Calculated properties

Within r2SCAN, YIrO₄ (P2₁/c) (remark: elastically unstable) is found to have an elastic constant (C11) of 223 GPa, an elastic constant (C12) of 132 GPa, an elastic constant (C13) of 104 GPa, an elastic constant (C22) of 330 GPa, an elastic constant (C23) of 122 GPa and an elastic constant (C33) of 321 GPa. Within r²SCAN+rVV10, C₁₀H₈N₂S (P1̄) is found to have an elastic constant (C11) of 19.7 GPa, an elastic constant (C12) of 8.9 GPa, an elastic constant (C13) of 6.1 GPa, an elastic constant (C22) of 16.5 GPa, an elastic constant (C23) of 8.9 GPa and an elastic constant (C33) of 35.1 GPa.